DFT results

crystal	space group	system	method	result
HgZn$_{3}$Se$_{4}$	Pmn2$_{1}$	300 K	r2SCAN+rVV10	lattice thermal conductivity κ$_{L}$ 2.6 W m-1 K-1; isotopically pure lattice thermal conductivity 2.6 W m-1 K-1; phonon thermal conductivity for a grain size of 100 nm 1.5 W m-1 K-1; lattice thermal diffusivity α$_{L}$ 1.6 mm²/s; constant-volume heat capacity 1.65 MJ/(m³ K); specific-heat-weighted anharmonic phonon linewidth in percent of frequency 2.4
rhombohedral BiI$_{3}$	R$\bar{3}$	300 K	r2SCAN+rVV10	lattice thermal conductivity (κ$_{l}$) along [100] 0.61 W m-1 K-1; κ$_{L}$ along b 0.61 W m-1 K-1; lattice thermal conductivity along [001] 0.31 W m-1 K-1